| formula | symmetry | method | result |
|---|---|---|---|
| cubic Y$_4$NiGa$_{12}$ | Im$\bar{3}$m | PBE | volumetric mass density 6.52 g/cm^3; energy above the convex hull of competing phases -7 meV/atom; E$_{coh}$ per atom 3.69 eV per atom; density of states at the Fermi energy 0.16 per eV per atom |
| trigonal SnB$_2$O$_3$F$_2$ | P31m | r2SCAN+rVV10 | volumetric mass density 4.60 g/cm^3; energy above the convex hull of competing phases -32 meV/atom; E$_{coh}$ per atom 5.87 eV per atom |
| tetragonal ordered In$_{0.25}$Ga$_{0.125}$Al$_{0.625}$As | P$\bar{4}$2m | r2SCAN+rVV10 | enthalpy of formation -0.52 eV per atom |
| tetragonal LuOCl | P4/nmm | SevenNet-l3i5 (machine-learned potential) | volume 19.1 Å³/atom |
| orthorhombic K$_3$ScBi$_2$ | Ibam | r²SCAN | volumetric mass density 3.82 g/cm^3; energy above the convex hull of competing phases -50 meV/atom; E$_{coh}$ per atom 2.53 eV per atom |
| cubic WSi$_2$Ru | Fm$\bar{3}$m | PBEsol | volumetric mass density 10.77 g/cm^3; average nearest-neighbor distance 2.575 angstrom; a-axis lattice constant 5.947 angstrom; average distance from the Si site to its 8 nearest neighbors 2.575 angstrom |
| trigonal Ag$_5$Hg | P3m1 | PET-OMat-S (machine-learned potential) | VRH shear modulus G 18.55 GPa; E$_{Hill}$ 51.45 GPa; elastic stiffness coefficient c$_{11}$ 97.71 GPa; elastic stiffness coefficient c$_{12}$ 68.43 GPa; elastic stiffness coefficient c$_{13}$ 56.84 GPa; elastic stiffness coefficient c$_{33}$ 121.3 GPa |
| Ba4Ta2O9 | P321 | HSE06 | calculated band gap 5.08 eV |